DFT results

Q: What does PET-OMAD-S (machine-learned potential) give for tetragonal AlAg in P4/mmm?
A: The volume of the conventional unit cell is 32.24 Å³, the number of atoms in the cell is 2 and the volume per atom is 16.12 Å³.

Task: estimate the GGA-PBEsol result for hexagonal Fe3GaGe2 in P6/mmm.
Answer: volume of the conventional unit cell 83.30 Å³ and number of atoms in the cell 6